Computed values

Rb3NdAc2Te6 (space group C2/m) by r2SCAN+rVV10 (remark: 4f levels left out) → E above hull 4 meV/atom, crystallographic density Dx 5.39 g/cm^3
Rb4Zr6BCl18 (space group C2/m) by r2SCAN+rVV10 → E above hull 12 meV/atom, cohesive energy per atom 4.58 eV per atom, crystallographic density Dx 3.25 g/cm^3
Th₂N₃H (space group P3m1, #156) by r2SCAN meta-GGA → E above hull 24 meV/atom, cohesive energy per atom 6.27 eV per atom, crystallographic density Dx 9.80 g/cm^3, formation energy with SOC -1.499 eV per atom; vs experiment: Th2N3H (monoclinic): density 9.76 g/cm³ (powder, X-ray density)
Ca₂LaGeS₄Cl₃ (space group Cmc2₁, #36) by r2SCAN meta-GGA → E above hull 0.0 meV/atom, cohesive energy per atom 4.58 eV per atom, crystallographic density Dx 3.36 g/cm^3; vs experiment: Ca2LaGeS4Cl3 (hexagonal, P63mc): density 3.363 g/cm³ (calculated from X-ray cell)
RbAc₂PaS₆ (space group R3, #146) by r2SCAN+rVV10 → E above hull 84 meV/atom, cohesive energy per atom 5.48 eV per atom, crystallographic density Dx 5.07 g/cm^3, formation energy with SOC -2.101 eV per atom
Sr₈Sb₅I (space group I4̄, #82) by r2SCAN+rVV10 → E above hull 0.0 meV/atom, cohesive energy per atom 3.59 eV per atom, crystallographic density Dx 4.79 g/cm^3, formation energy with SOC -1.380 eV per atom
Sr₂CaSb₂ (space group P3̄m1, #164) by r2SCAN+rVV10 → E above hull 70 meV/atom, cohesive energy per atom 3.52 eV per atom, crystallographic density Dx 4.19 g/cm^3, formation energy with SOC -1.181 eV per atom
CsYGeSe₃ (space group P2₁/m, #11) by r2SCAN+rVV10 → E above hull 24 meV/atom, cohesive energy per atom 4.33 eV per atom, crystallographic density Dx 4.56 g/cm^3